First-principles data

Co1 Ni4 Si10 (space group I4/mmm, No. 139) by PET-OMat-S (machine-learned potential) => unit cell volume 394.6 Å³, number of atoms in the cell 30
NaScP2O7 (space group P21/c) by r2SCAN+rVV10 => unit cell volume 556.2 Å³, number of formula units Z 4
L21 TiCo2Al by DFT (PBEsol) => volume of the conventional unit cell (16 atoms) 191.3 Å³
ilmenite (iron titanium trioxide) by BEEF-vdW => unit cell volume (hexagonal axes, Z = 6) 321.6 Å³
wurtzite gallium mononitride by PET-OMat-S (machine-learned potential) => cell volume 47.02 Å³, number of atoms in the cell 4, volume per atom 11.76 Å³
Hf3 In5 (space group Pmmm, No. 47) by DFT (PBEsol) => unit-cell volume 169.3 Å³, number of formula units Z 1, volume per atom 21.17 Å³
In5 Ni1 (space group P4/mmm, No. 123) by DFT (PBEsol) => conventional cell volume (6 atoms) 131.7 Å³
cupric selenide (space group Pmmn, No. 59) by DFT-LDA => unit-cell volume (Z = 2) 69.77 Å³, volume per atom 17.44 Å³
spinel LiV2O4 by DFT (PBEsol) => volume of the unit cell (Z = 8) 540.9 Å³
Cu2MgIn2S5 (space group C2221) by vdW-DF-cx => volume of the conventional unit cell 854.8 Å³, number of atoms in the cell 40, volume per atom 21.37 Å³
Ba3In2O5F2 (space group I4/mmm) by r2SCAN+rVV10 => volume of the conventional unit cell 395.8 Å³, number of atoms in the cell 24
Cu5 Na1 Si5 Sr3 Th2 (space group R3m, No. 160) by r2SCAN+rVV10 => unit cell volume (hexagonal axes) 1100 Å³, number of atoms in the cell 48